crystal  symmetry  method  result
La2CoCuSb4  P-4m2  DFT (PBEsol)  volume of the unit cell 190.2 Å³; number of formula units Z 1
CaMg$_{3}$Cd$_{2}$Bi$_{4}$  C2/m  r2SCAN+rVV10  volume of the unit cell 577.8 Å³; number of formula units Z 2
RbTeSeO$_{6}$  Imma  SevenNet-l3i5 (machine-learned potential)  volume of the unit cell (36 atoms) 525.4 Å³
CaZnSn  P6$_{3}$/mmc  PET-OMAD-S (machine-learned potential)  volume of the unit cell 142.5 Å³; number of atoms in the cell 6
Hf$_{4}$NiPtSi$_{6}$  Fmm2  DFT (PBEsol)  volume of the unit cell (48 atoms) 757.5 Å³
Cu$_{2}$InBSe$_{4}$  Fmm2  PET-OMat-S (machine-learned potential)  volume of the unit cell (Z = 4) 669.8 Å³
2H-MoTe2  P63/mmc  rev-vdW-DF2  volume of the unit cell 153.9 Å³; number of atoms in the cell 6
In$_{4}$As$_{3}$Sb  Cm  PET-OMAD-S+D3(BJ) (machine-learned potential)  volume of the unit cell 460.7 Å³; number of formula units Z 2